Crystal; Space group; Case; Method; Result
Ti₃Po₂O₁₀; P1; -; r²SCAN, of the electrons alone, at long wavelengths; "n 2.484; optical anisotropy Δn 0.222"
TlGeF₃; P1; -; HSE06 with spin-orbit coupling; calculated band-gap energy 3.88 eV
wurtzite indium phosphide; -; Eu_In, at the defect's most favorable μ limit; r²SCAN+rVV10 with HSE06 band edges; "E_f(q = +1, E_F = E_VBM) 2.46 eV; E_f(q = 0, E_F = E_VBM) 1.95 eV; E_f(q = -1, E_F = E_VBM) 2.69 eV"
PbLaCoSbO₆; Pc; -; r²SCAN+U; "Bader volume averaged over Pb sites 19.0 Å³; Bader volume averaged over La sites 18.0 Å³; Bader volume averaged over Co sites 9.0 Å³; Bader volume averaged over Sb sites 8.7 Å³; Bader volume averaged over O sites 12.5 Å³"
BaRuInGa₂; P4/mmm; -; DFT (r2SCAN); "ε_2^inter(3 eV) 17; ε_2^inter(5 eV) 5.5"
Ca2YSnN; P4/mmm; -; DFT (r2SCAN); "minimum yttrium–nitrogen bond distance d_min 2.41 Å; minimum calcium–nitrogen bond distance d_min 2.42 Å; minimum calcium–tin bond distance d_min 3.41 Å"
Cs2TeO4; I4/mmm; -; DFT (PBEsol); formation energy from the elements -1.42 eV/atom
La₂GaAl₇; P-4m2; -; DFT (r2SCAN); "Re(ε) at 633 nm -3.9; imaginary relative permittivity (2nk) at 633 nm 27"
LaEr₃S₆; P2₁/m; -; DFT (r2SCAN); "conduction-band effective mass along b 0.43 m_0; electron mass 15° off the [101] direction 0.84 m_0; electron mass 16° off the [10−1] direction 1.4 m_0"
ScMnCo₄Al₂; I4₁/amd; -; DFT (r2SCAN); net magnetization 0.00 μ_B/atom
YCu₂O₄; I4₁/a; -; DFT (r2SCAN); "rate of change of the band gap with pressure -4.8 meV/GPa; calculated band gap volume deformation potential 0.82 eV; calculated derivative of the smallest direct gap with respect to ln V 0.69 eV; logarithmic derivative of the magnetic moment with respect to volume 0.19; bulk modulus (K) 171 GPa"
Ca₅MgSe₆; C2/m; temp. 600 K; r²SCAN+rVV10; "frequency below which phonons contribute 50% of κ_L in 100 nm grains 75 cm^-1; frequency below which phonons contribute 90% of κ_L in 100 nm grains 135 cm^-1"